LaGe2 in Cmcm
functional: DFT (r2SCAN)
magnetic moment: 0.00 μB/formula unit

CaLaN2H in R3m
functional: r2SCAN+rVV10
net moment per formula unit: 0.00 μB

Pb2SiS4 in P21
functional: DFT-PBE
total magnetic moment: 0.00 μB/formula unit

Ba2Ag2ZnO2Se2 in Cmce
functional: DFT (r2SCAN)
total spin moment: 0.00 μB per formula unit